First-principles data

At the r2SCAN meta-GGA level, AgSeF6 [Fm-3m] (lattice parameters set to AgTeF6 values) shows a lowest zone-centre optic mode frequency (negative when imaginary) of 70.39 cm⁻¹.

At the HSE06 hybrid DFT level, a hafnium-for-tin substitution in Sr2SnO4 [Cmce] (1 in every 4 substituted) shows a ΔE_sub of -5.77 eV.

According to r2SCAN with HSE06's shift, amorphous ZrHfAlOx (Zr:Hf:Al = 65:22:13) (remark: a learned potential made the glass) has a calculated Tauc-plot optical bandgap of 5.213 eV and an index of refraction at 633 nm of 2.128.

According to DFT (PBEsol), Cs3KGaI5 [P1] has a bulk modulus B_0 of 10 GPa.

At the HISS level, a (100) slab of BaPt2Ga2 [P4/nmm] (slab thickness = 4.4 Å) (remark: doubtful) shows an electronic DOS in a window of about ±0.2 eV centered on the Fermi energy of 0.331 states/eV per atom.

According to HSE06 hybrid DFT, a nitrogen-for-oxygen substitution next to the scandium vacancy in C-type Sc2O3 has a metastable (+4/+3) thermodynamic transition level above the valence band edge of 1.64 eV, a metastable (+4/+3) thermodynamic transition level below the conduction band edge of 4.05 eV, a metastable (+3/+2) thermodynamic transition level above the valence band edge of 0.57 eV, a metastable (+3/+2) thermodynamic transition level below the conduction band edge of 5.12 eV, a metastable (0/-1) thermodynamic transition level above the valence band edge of 3.28 eV and a metastable (0/-1) thermodynamic transition level below the conduction band edge of 2.42 eV.

At the r2SCAN meta-GGA level, YAuSi3 [P2/m] shows a bulk resistivity times mean free path along the axis where the product is largest of 60.2 ×10⁻¹⁶ Ω m².

At the r2SCAN meta-GGA level, AgVO3 [R-3] shows a formation energy of -1.83 eV per atom.

At the HISS level, CsCl-type RhIn (+1.6% equibiaxial strain in (110), other strain components zero) (remark: without LO-TO splitting) shows a highest-frequency Γ mode without LO–TO splitting of 173 cm⁻¹.

At the r2SCAN+rVV10 level, a (001) slab of MgZnSn2As4 [I-4] (terminated by half a plane of As over MgSn, from the bulk band edges) shows a surface ionization energy of 5.22 eV.

At the GAM level, ScAl2N3 [I-4m2] shows a calculated band-gap energy of 2.58 eV.

At the r2SCAN meta-GGA level, Ca4Rh7P6 [Im-3m] shows a distance between the nearest rhodium and phosphorus atoms of 2.46 Å and a distance between the nearest calcium and rhodium atoms of 2.88 Å.

At the PBEsol+DMFT level, LaRuCoB2 [I-4m2] shows a maximum long-time d-shell magnetic moment in the paramagnetic phase of 0.074 Bohr magnetons, a largest instantaneous d-shell moment m_inst of 1.483 Bohr magnetons and a quasiparticle mass enhancement of 1.143.

At the r2SCAN meta-GGA level, CaPt5 [P6/mmm] shows a shear elastic modulus of 78.3 GPa, a Young's modulus of 206 GPa, a Poisson's ratio σ of 0.32, a density of 15.5 g/cc, a bulk modulus −V(∂P/∂V) of 183 GPa and a universal anisotropy index A^U of 0.19.

At the r2SCAN meta-GGA level, CaAgInF6 [P4_2nm] shows a main Raman peak position of 508 cm⁻¹, a strongest Raman peak area as % of total spectral area of 33, an absolute Raman scattering efficiency of the strongest line of 21 ×10⁻⁹ per cm per sr, a total Raman scattering efficiency of 63 ×10⁻⁹ per cm per sr and an average ion-clamped dielectric constant of 2.29.

At the HSE06 hybrid DFT level, KCdCrCl6 [P-31c] shows a calculated direct gap E_g^dir of 4.23 eV.